DFT results

Compound, Space group, Method, Remark, Result
nickel oxide, Fm-3m, HSE06+D3, D3 may have made this false, unit-cell volume 71.68 Å³; number of formula units Z 4
Mg3P2, P-4m2, HSE, -, unit cell volume (5 atoms) 109.8 Å³
RhPdAl2, Fm-3m, r²SCAN, -, unit cell volume (16 atoms) 219.7 Å³; volume per atom 13.73 Å³
CdAs, Pbca, GGA-PBEsol, -, unit-cell volume 371.2 Å³; number of atoms in the cell 16; volume per atom 23.20 Å³
FeCuSi4, R-3m, PET-OMat-S (machine-learned potential), -, unit cell volume (hexagonal axes) 244.2 Å³; number of formula units Z 3
BaSrSc2S6, Cm, GGA-PBEsol, -, unit cell volume 491.4 Å³; number of atoms in the cell 20; volume per atom 24.57 Å³
In2TeS5, P1, r²SCAN+rVV10, -, conventional cell volume 220.9 Å³; number of atoms in the cell 8
HfTaGaC, P-3m1, PET-OMAD-S (machine-learned potential), -, cell volume 119.4 Å³; number of atoms in the cell 8; volume per atom 14.92 Å³
hafnium lead carbide, P6_3/mmc, r²SCAN, -, unit cell volume 143.5 Å³; number of formula units Z 2
Rb2PtS2, Immm, r²SCAN, -, cell volume V (Z = 2) 264.5 Å³; volume per atom 26.45 Å³
Ba3NP, Pm-3m, vdW-DF-cx, -, unit-cell volume 151.0 Å³; number of atoms in the cell 5
KNaIn2Si2, P4mm, PET-OMat-S (machine-learned potential), -, volume of the unit cell 166.6 Å³; number of formula units Z 1
Ga2RuOS2, P2_1/c, r²SCAN+rVV10, -, unit cell volume (Z = 8) 826.6 Å³
BaIn2Sn2, I4/mmm, r²SCAN, -, volume of the unit cell (20 atoms) 638.0 Å³
AgAu3, Pm-3m, LDA, -, volume of the unit cell 65.91 Å³; number of atoms in the cell 4; volume per atom 16.48 Å³
silver niobate, Pmc2_1, r²SCAN, -, unit cell volume (20 atoms) 245.8 Å³
MnIr2Zn, Fm-3m, r²SCAN, -, unit cell volume 217.3 Å³; number of formula units Z 4
InSc7N8, R-3m, GGA-PBEsol, -, cell volume V (hexagonal axes) 545.5 Å³; number of formula units Z 3
BaCuSi2P3, P21/m, GGA-PBEsol, -, volume of the unit cell 291.1 Å³; number of formula units Z 2; volume per atom 20.79 Å³
CaH12O6I2, P321, SevenNet-l3i5 (machine-learned potential), -, volume of the conventional unit cell 264.9 Å³; number of formula units Z 1
BeSiP2, Pna2_1, GGA-PBEsol, -, unit cell volume (16 atoms) 263.6 Å³
CuAu-ordered InGaP2, P-4m2, GGA-PBE, -, unit cell volume (4 atoms) 94.19 Å³; volume per atom 23.55 Å³
HfSnS4, P2/m, HSE06+D3(BJ), -, unit cell volume 130.1 Å³; number of atoms in the cell 6; volume per atom 21.68 Å³
Hf3LiAl2, P4/mmm, PET-MAD-S 1.6 (machine-learned potential), -, unit cell volume (Z = 1) 112.4 Å³; volume per atom 18.73 Å³
antiperovskite Er3InC, -, r²SCAN, -, volume of the conventional unit cell (5 atoms) 113.5 Å³; volume per atom 22.69 Å³
Rb2MnBr5, P4/mmm, r²SCAN+U, -, unit cell volume 289.4 Å³; number of formula units Z 1
scandium nitride, P6_3/mmc, LDA, -, volume of the unit cell (4 atoms) 51.52 Å³
GaBNP, P-6m2, PBE+D3, -, cell volume V 62.53 Å³; number of atoms in the cell 4
BaMg3La2, P4/mmm, WC, -, volume of the unit cell 194.6 Å³; number of atoms in the cell 6
CsRb2Ca2Cl7, I4/mmm, r²SCAN+rVV10, -, cell volume (Z = 2) 765.8 Å³; volume per atom 31.91 Å³
In4GeTe4, I-4, r²SCAN+rVV10, -, unit cell volume 614.7 Å³; number of atoms in the cell 18
ZnCdS2, P-4m2, Stillinger-Weber (force field), -, volume of the unit cell 88.62 Å³; number of formula units Z 1; volume per atom 22.16 Å³